Computed values

## ZrPd6Ga [Amm2]
PET-OMAD-S (machine-learned potential) results
cell volume (Z = 6): 720.4 Å³